DFT results

C17H8Fe2O5 (P-1) by r2SCAN+rVV10 => volume of the conventional unit cell (64 atoms) 693.8 Å³, volume per atom 10.84 Å³
CoFe3Sc2 (R-3m) by r²SCAN => volume of the conventional unit cell (hexagonal axes, 18 atoms) 260.6 Å³
As2C3N3Ti8 (P-3m1) by r²SCAN => volume of the conventional unit cell (Z = 1) 181.6 Å³, volume per atom 11.35 Å³
Na8Al3InPb4 (P-6m2) by PET-MAD-S 1.6 (machine-learned potential) => volume of the conventional unit cell 450.9 Å³, number of atoms in the cell 16, volume per atom 28.18 Å³
C2CoNa2O6 (R-3) by r2SCAN+rVV10 => volume of the conventional unit cell (hexagonal axes) 335.9 Å³, number of atoms in the cell 33, volume per atom 10.18 Å³
CdCsCuS2 (I-4m2) by HSE06 => volume of the conventional unit cell (10 atoms) 253.2 Å³, volume per atom 25.32 Å³
GaNi2Sc3 (P4/mmm) by BEEF-vdW => volume of the conventional unit cell (Z = 1) 102.1 Å³, volume per atom 17.02 Å³
HgZnSeTe (R3m) by PBE+D3(BJ) => volume of the conventional unit cell (hexagonal axes) 344.1 Å³, number of formula units Z 3, volume per atom 28.68 Å³
InPd (P213) by LDA => volume of the conventional unit cell 135.4 Å³, number of formula units Z 4
MnRh2Ta (P4/mmm) by r²SCAN (remark: doubtful: it relaxed to a cell whose proportions differ from the given one's by over 8%) => volume of the conventional unit cell 59.23 Å³, number of atoms in the cell 4
Cu4MnFe3In8O20 (Pmm2) by r2SCAN+U => volume of the conventional unit cell 456.5 Å³, number of formula units Z 1
CaSe2Zn (Pmn21) by r2SCAN+rVV10 => volume of the conventional unit cell (8 atoms) 189.9 Å³
S5Sc2Zr (C2/m) by r²SCAN => volume of the conventional unit cell 362.1 Å³, number of formula units Z 2
B6P2AsSb3 (P3m1) by HSE06 => volume of the conventional unit cell (12 atoms) 180.0 Å³
B26O40Pb (C2) by HSE06 => volume of the conventional unit cell (134 atoms) 1676 Å³, volume per atom 12.51 Å³
BiK2Pb3 (R-3m) by r²SCAN => volume of the conventional unit cell (hexagonal axes, 18 atoms) 640.1 Å³